First-principles data

We ran TM on ordered Sn₀.₂₅Ge₀.₁₂₅Si₀.₆₂₅ (No. 111) (remark: doubtful) and found that its average electron effective mass is 0.14 m0. We ran optPBE-vdW on HgB₂Si₈N₈ (No. 164) and found that its density of electronic states g(E) within roughly 0.4 eV on either side of the Fermi level is 0.466 states/eV per atom. We ran r2SCAN+rVV10 on hexagonal BeO(10-10) deposited on cubic LaN(100) and found that its work of interfacial separation is 0.81 J m-2, its shortest film–substrate distance is 1.67 angstrom and its interface dipole barrier is 1.29 eV. When Zn₃ZrHf₂ (No. 123) is calculated with r²SCAN, the Bader volume averaged over Hf sites is 16.7 Å³, the Bader volume averaged over Zr sites is 16.8 Å³ and the Bader volume averaged over Zn sites is 19.0 Å³. When AlPd₂Nb (No. 123) (at 4 GPa) is calculated with r²SCAN, the atomic volume is 14.8 Å³ per atom. When CaNiMnO₉P₂ (No. 62) is calculated with r2SCAN+U shifted to the HSE06 gap, the calculated blueshift of the absorption onset from the bandgap is 0.77 eV, the direct absorption edge (α = 10 μm⁻¹) is 4.21 eV, the α at 589 nm (direct transitions only) is 0.00 per μm and the limiting efficiency of a 0.5-micrometre-thick solar cell based on the direct absorption spectrum is 6.7 %. When Sc₄ZnC₂Bi (No. 187) is calculated with r²SCAN, the bulk modulus B is 90 GPa. We ran r²SCAN on Ac₂YLaO₆ (No. 14) and found that its E above hull is 41 meV per atom, its atomisation energy per atom is 6.87 eV/atom, its calculated density is 7.57 g/cm³ and its SOC-corrected formation energy is -3.651 eV/atom.